{"formula": "Mo₅Ge₃C", "sg": "P6₃/mcm, no. 193", "xc": "r2SCAN", "isochoric heat capacity (50 K) [J/(mol K)]": 40.5, "isochoric heat capacity (100 K) [J/(mol K)]": 115.2, "isochoric heat capacity (200 K) [J/(mol K)]": 178.2, "isochoric heat capacity (298 K) [J/(mol K)]": 199.8, "isochoric heat capacity (600 K) [J/(mol K)]": 217.8, "isochoric heat capacity (1000 K) [J/(mol K)]": 222.3}
{"formula": "Ba₂FeRuO₆", "sg": "Fm3̄m, no. 225", "xc": "r²SCAN+U", "isochoric heat capacity (50 K) [J/(mol K)]": 34, "isochoric heat capacity (100 K) [J/(mol K)]": 94, "isochoric heat capacity (200 K) [J/(mol K)]": 172, "isochoric heat capacity (298 K) [J/(mol K)]": 206, "isochoric heat capacity (600 K) [J/(mol K)]": 237, "isochoric heat capacity (1000 K) [J/(mol K)]": 245}
{"formula": "Y₂Au₃Zn₄Al", "sg": "P4̄m2, no. 115", "xc": "r2SCAN", "energy above hull [meV/atom]": 42, "cohesive energy [eV/atom]": 3.36, "states at Fermi level [per eV per atom]": 0.45, "unenhanced Sommerfeld coefficient [mJ/(mol K²)]": 10.6, "density [g/cm³]": 9.31, "formation energy with spin-orbit coupling [eV/atom]": -0.587}
{"formula": "Pd₄SnBi", "sg": "F4̄3m, no. 216", "xc": "PBEsol+DMFT", "electronic heat capacity coefficient γ [mJ/(mol K²)]": 21.870}
{"formula": "GdNi₃Al₉", "sg": "R32, no. 155", "xc": "r²SCAN+DMFT at 600 K with a fixed double counting", "magnetic ions' share of the states at the poorer edge of the gap by DMFT, taken as 0 if there is no gap or a wide band sets it [%]": 0.00, "electronic heat capacity coefficient by DMFT [mJ/(mol K²)]": 5.6}
{"formula": "ZnV2Te2O10", "sg": "P-1", "xc": "r2SCAN", "vibrational entropy (50 K) [J/(mol K)]": 20, "vibrational entropy (100 K) [J/(mol K)]": 75, "vibrational entropy (200 K) [J/(mol K)]": 192, "vibrational entropy (298 K) [J/(mol K)]": 292, "vibrational entropy (600 K) [J/(mol K)]": 513, "vibrational entropy (1000 K) [J/(mol K)]": 694}
{"formula": "La₃Ir₂In₃", "sg": "C2/m, no. 12", "xc": "r2SCAN", "energy above hull [meV/atom]": 24, "cohesive energy [eV/atom]": 4.89, "states at Fermi level [per eV per atom]": 0.46, "unenhanced Sommerfeld coefficient [mJ/(mol K²)]": 8.72, "density [g/cm³]": 9.01, "formation energy with spin-orbit coupling [eV/atom]": -0.726}
{"formula": "In5P3As2", "sg": "I-4m2", "xc": "r2SCAN", "lowest optical phonon at the zone centre (negative if imaginary) [cm⁻¹]": 46.56, "mean linear thermal expansion coefficient at 300 K [10⁻⁶/K]": 4.463, "mean Grüneisen parameter at 300 K": 0.597, "heat capacity at constant pressure at 300 K [J/(mol K)]": 231.2, "entropy at 298.15 K [J/(mol K)]": 350.3}
{"formula": "VPtSe4", "sg": "C2/m", "xc": "PBEsol+DMFT", "electronic heat capacity coefficient γ [mJ/(mol K²)]": 40.302}
{"formula": "LiPd₇As₂", "sg": "I4/mmm, no. 139", "xc": "r²SCAN, harmonic", "ratio of the lowest phonon gap's upper edge to its lower (1 if there is no gap) by r2SCAN": 1.12, "zero-point energy by r2SCAN [meV per atom]": 28.9, "vibrational entropy at 298 K by r2SCAN [J/(mol K)]": 359}
{"formula": "CuAg3Au4O8", "sg": "Pm", "xc": "PBEsol+DMFT", "electronic heat capacity coefficient γ [mJ/(mol K²)]": 10.50}
{"formula": "Y3MgNi8", "sg": "R3m", "xc": "r2SCAN", "energy above hull [meV/atom]": 3, "cohesive energy [eV/atom]": 4.63, "states at Fermi level [per eV per atom]": 0.58, "unenhanced Sommerfeld coefficient [mJ/(mol K²)]": 16.6, "density [g/cm³]": 7.25}
{"formula": "TaCo6Al5", "sg": "Cmmm", "xc": "r2SCAN", "energy above hull [meV/atom]": 32, "cohesive energy [eV/atom]": 5.02, "states at Fermi level [per eV per atom]": 0.32, "unenhanced Sommerfeld coefficient [mJ/(mol K²)]": 8.9, "density [g/cm³]": 7.72, "formation energy with spin-orbit coupling [eV/atom]": -0.495}
{"formula": "Pt₅Al₃ crystal", "xc": "r2SCAN", "volume change on forming from the elements [%]": -6.42, "heat of formation [kJ/mol]": -741.20, "energy above competing phases [kJ/mol]": -2.48, "Young's modulus [GPa]": 195.900, "bulk modulus [GPa]": 220.0, "shear modulus [GPa]": 72.5}
{"formula": "YMg5Rh2", "sg": "Immm", "xc": "r2SCAN", "energy above hull [meV/atom]": 68, "cohesive energy [eV/atom]": 3.31, "states at Fermi level [per eV per atom]": 0.44, "unenhanced Sommerfeld coefficient [mJ/(mol K²)]": 8.40, "density [g/cm³]": 4.24}
{"formula": "Hf₄FeCu₃", "sg": "Pmmm, no. 47", "xc": "PBEsol+DMFT", "electronic heat capacity coefficient γ [mJ/(mol K²)]": 20.024}
{"formula": "orthorhombic yttrium chromite (YCrO3)", "xc": "r²SCAN+U", "vibrational entropy (50 K) [J/(mol K)]": 3.0, "vibrational entropy (100 K) [J/(mol K)]": 16.0, "vibrational entropy (200 K) [J/(mol K)]": 52.0, "vibrational entropy (298 K) [J/(mol K)]": 85.5, "vibrational entropy (600 K) [J/(mol K)]": 160.0, "vibrational entropy (1000 K) [J/(mol K)]": 220.5}
{"formula": "SbBrO2F6", "sg": "P2/c", "xc": "r²SCAN+rVV10", "vibrational entropy (50 K) [J/(mol K)]": 40, "vibrational entropy (100 K) [J/(mol K)]": 101, "vibrational entropy (200 K) [J/(mol K)]": 200, "vibrational entropy (298 K) [J/(mol K)]": 275, "vibrational entropy (600 K) [J/(mol K)]": 427, "vibrational entropy (1000 K) [J/(mol K)]": 549}
{"formula": "double perovskite Sr₂NdTaO₆", "xc": "r2SCAN", "vibrational entropy (50 K) [J/(mol K)]": 22, "vibrational entropy (100 K) [J/(mol K)]": 74, "vibrational entropy (200 K) [J/(mol K)]": 172, "vibrational entropy (298 K) [J/(mol K)]": 249, "vibrational entropy (600 K) [J/(mol K)]": 405, "vibrational entropy (1000 K) [J/(mol K)]": 528}
{"formula": "ScZr₂Zn₂", "sg": "P4/mbm, no. 127", "xc": "r2SCAN", "energy above hull [meV/atom]": 75, "cohesive energy [eV/atom]": 3.89, "states at Fermi level [per eV per atom]": 0.97, "unenhanced Sommerfeld coefficient [mJ/(mol K²)]": 11.40, "density [g/cm³]": 5.98}
{"formula": "LiU₃O₈", "sg": "Amm2, no. 38", "xc": "r²SCAN+U", "vibrational entropy (50 K) [J/(mol K)]": 19, "vibrational entropy (100 K) [J/(mol K)]": 71, "vibrational entropy (200 K) [J/(mol K)]": 181, "vibrational entropy (298 K) [J/(mol K)]": 271, "vibrational entropy (600 K) [J/(mol K)]": 458, "vibrational entropy (1000 K) [J/(mol K)]": 606}
{"formula": "Ni₄PtAl₃", "sg": "P4/mmm, no. 123", "xc": "PBEsol+DMFT", "electronic heat capacity coefficient γ [mJ/(mol K²)]": 10.072}
{"formula": "B27 hafnium monoboride (HfB)", "xc": "r2SCAN", "lowest optical phonon at the zone centre (negative if imaginary) [cm⁻¹]": 128.8, "mean linear thermal expansion coefficient at 300 K [10⁻⁶/K]": 5.755, "mean Grüneisen parameter at 300 K": 1.398, "heat capacity at constant pressure at 300 K [J/(mol K)]": 39.86, "entropy at 298.15 K [J/(mol K)]": 43.46}
{"formula": "Na₂Lu₄Si₈PN₁₇", "sg": "Cm, no. 8", "xc": "a learned potential, harmonic, at constant volume, without any electrons' part, on a structure that the potential relaxed and DFT didn't", "harmonic heat capacity at 298 K by a learned potential [J/(mol K)]": 499}
{"formula": "Ba₂Pt₃Si₅", "sg": "Ibam, no. 72", "xc": "r2SCAN", "energy above hull [meV/atom]": 92, "cohesive energy [eV/atom]": 5.20, "states at Fermi level [per eV per atom]": 0.30, "unenhanced Sommerfeld coefficient [mJ/(mol K²)]": 7.1, "density [g/cm³]": 8.49, "formation energy with spin-orbit coupling [eV/atom]": -0.744}
{"formula": "Pd₂InGa", "sg": "P2₁, no. 4", "xc": "r2SCAN", "energy above hull [meV/atom]": 29, "cohesive energy [eV/atom]": 3.94, "states at Fermi level [per eV per atom]": 0.29, "unenhanced Sommerfeld coefficient [mJ/(mol K²)]": 2.72, "density [g/cm³]": 10.06}
{"formula": "SrRuO₄", "sg": "I4₁/amd, no. 141", "xc": "r2SCAN", "vibrational entropy (50 K) [J/(mol K)]": 16.8, "vibrational entropy (100 K) [J/(mol K)]": 52.2, "vibrational entropy (200 K) [J/(mol K)]": 113.4, "vibrational entropy (298 K) [J/(mol K)]": 157.8, "vibrational entropy (600 K) [J/(mol K)]": 249.0, "vibrational entropy (1000 K) [J/(mol K)]": 321.6}
{"formula": "RuCoNi", "sg": "I4mm, no. 107", "case": "(110)-oriented surface, 10.8-Å-thick slab", "xc": "PBEsol+DMFT", "electronic heat capacity coefficient γ [mJ/(mol K²)]": 34.35}
{"formula": "BaIr2Al3", "sg": "Cmcm", "xc": "r2SCAN", "energy above hull [meV/atom]": 2, "cohesive energy [eV/atom]": 5.31, "states at Fermi level [per eV per atom]": 0.45, "unenhanced Sommerfeld coefficient [mJ/(mol K²)]": 6.30, "density [g/cm³]": 8.46, "formation energy with spin-orbit coupling [eV/atom]": -0.785}
{"formula": "TiBi4", "sg": "P4/mcc", "xc": "r²SCAN+rVV10", "energy above hull [meV/atom]": 70, "cohesive energy [eV/atom]": 3.07, "states at Fermi level [per eV per atom]": 0.68, "unenhanced Sommerfeld coefficient [mJ/(mol K²)]": 8.00, "density [g/cm³]": 10.05, "formation energy with spin-orbit coupling [eV/atom]": -0.042}
{"formula": "W2CrFe3", "sg": "R-3m", "xc": "r2SCAN", "energy above hull [meV/atom]": 196, "cohesive energy [eV/atom]": 5.37, "states at Fermi level [per eV per atom]": 1.30, "unenhanced Sommerfeld coefficient [mJ/(mol K²)]": 18.36, "density [g/cm³]": 12.85, "formation energy with spin-orbit coupling [eV/atom]": 0.201}
{"formula": "K₆MnSe₄", "sg": "P6₃mc, no. 186", "xc": "r²SCAN+rVV10", "vibrational entropy (50 K) [J/(mol K)]": 70, "vibrational entropy (100 K) [J/(mol K)]": 191, "vibrational entropy (200 K) [J/(mol K)]": 358, "vibrational entropy (298 K) [J/(mol K)]": 462, "vibrational entropy (600 K) [J/(mol K)]": 651, "vibrational entropy (1000 K) [J/(mol K)]": 791}